formula & symmetry & theory & V spin magnetic moment m$_s$ [μ_B] \\
\hline
NaV$_2$O$_4$ & C2/c & B3LYP & 1.15 \\